Task: estimate the r²SCAN result for PbCuSc (P63mc, #186).
Answer: ρ_calc 8.73 g/cc, energy relative to the most stable decomposition products 30 meV/atom, E_coh 3.97 eV atom⁻¹ and DOS(EF) 0.16 per eV per atom

Task: estimate the GGA-PBE result for AgK2Sb (Cmcm, #63).
Answer: ρ_calc 3.63 g/cc, energy relative to the most stable decomposition products -31 meV/atom and E_coh 2.16 eV atom⁻¹

Q: What does r²SCAN+D3(BJ) give for a 2D slab of alpha-PtO2 (P-3m1, #164) (thickness 1 layer)?
A: The cleavage energy Ecl is 0.5 J/m2.

Q: What does HSEsol give for CdTl4F6 (I4/mmm, #139)?
A: The volume per atom is 20 Å³/atom.

Task: estimate the GGA-PBE result for Al6CeLi3 (P6/mmm, #191).
Answer: largest site-resolved magnetic moment 0.76 μB, μ_0M_s 0.00 T, abs((N_↑ − N_↓)/(N_↑ + N_↓)) at EF 0.0 % and lowest energy among non-FM spin configurations, referenced to FM -1 meV per magnetic atom

Task: estimate the r²SCAN result for cubic antiperovskite Ca3GeO (Pm-3m, #221).
Answer: ρ_calc 3.33 g/cc, energy relative to the most stable decomposition products -20 meV/atom and E_coh 4.34 eV atom⁻¹

Q: What does GGA-PBEsol give for L21 SnNi2Ti?
A: The lowest zone-centre optic mode frequency (negative when imaginary) is 117.1 cm^-1.

Q: What does GGA-PBE give for ordered CaSe0.5S0.5 (P4/mmm, #123)?
A: The electron band mass is 0.39 mₑ.

Q: What does r²SCAN give for TiMoH4 (P4/mmm) (remark: the magnetic order is undecided)?
A: The largest site-resolved magnetic moment is 0.05 μB, the μ_0M_s is 0.03 T, the abs((N_↑ − N_↓)/(N_↑ + N_↓)) at EF is 1 % and the lowest energy among non-FM spin configurations, referenced to FM is 0.0 meV per magnetic atom.

Q: What does GGA-PBEsol give for AlIn2As3 (P-3m1, #164)?
A: The volume per atom is 21 Å³/atom.

Task: estimate the r²SCAN+rVV10 result for HfSrTl2S4 (C2/c, #15).
Answer: ρ_calc 6.51 g/cc, energy relative to the most stable decomposition products 10 meV/atom and E_coh 4.70 eV atom⁻¹

Task: estimate the r²SCAN+rVV10 result for VNaSi2O6 pyroxene.
Answer: shear modulus G 75 GPa and Young's modulus 189 GPa

Task: estimate the r²SCAN+rVV10 result for O1-CoO2 (P-3m1).
Answer: calculated Eg^dir 0.24 eV

Q: What does optB88-vdW give for Nb2W3 (R-3m, #166)?
A: The calculated band gap is 0.0 eV.

Task: estimate the r²SCAN result for AgF (P63/mmc, #194).
Answer: ρ_calc 7.43 g/cc and energy relative to the most stable decomposition products -21 meV/atom
Experiment gives AgF (Fm-3m) a density of 7.076 g/cm³ (293 K).

Task: estimate the r²SCAN+rVV10 result for K3PO2S2 (Cmc21, #36).
Answer: E_form -1.8 eV atom⁻¹

Q: What does GGA-PBEsol give for S substituting for N (next to 1 Ga and 3 In) in InGaN2 (R3m) (25% S)?
A: The cell length a is 3.390 Å, the lattice parameter c is 18.33 Å, the ⟨dNN⟩ (dopant site, 4-fold coordination) is 2.502 Å and the ΔV_atom/V_atom is 13.45 %.

Task: estimate the r²SCAN result for Co3La3CaC3 (Amm2, #38).
Answer: ρ_calc 5.38 g/cc, E_coh 5.23 eV atom⁻¹ and DOS(EF) 0.44 per eV per atom

Q: What does r²SCAN+U give for FeNa2CsF6 (C2/m, #12)?
A: The largest site-resolved magnetic moment is 4.00 μB, the μ_0M_s is 0.00 T and the lowest energy among non-FM spin configurations, referenced to FM is -18 meV per magnetic atom.

Q: What does r²SCAN give for ordered Zr0.25Ti0.75H (Fm-3m, #225)?
A: The ρ_calc is 4.62 g/cc, the E_coh is 4.00 eV atom⁻¹ and the DOS(EF) is 0.767 per eV per atom.

Q: What does HSE06, of the electrons alone, at long wavelengths give for ZrCs2O3 (Cmcm, #63)?
A: The double refraction is 0.057 and the optical refractive index is 1.782.

Task: estimate the r²SCAN result for Cu3GdPb2Sr2O8 (P4/mmm, #123).
Answer: μ_0M_s 0.00 T and lowest energy among non-FM spin configurations, referenced to FM -45 meV per magnetic atom

Q: What does r²SCAN+rVV10 give for MgSO3·5H2O (P1, #1)?
A: The calculated Eg^dir is 5.32 eV.

Task: estimate the PBEsol, for the best-conducting or the mean polarisation result for LiYPt2 (Fm-3m) (wavelength: 633, thickness: 10) (remark: above a zero of ε1 at 3.32 eV that is too damped to count).
Answer: lowest plasmon energy (best-conducting or mean polarization) 11.43 eV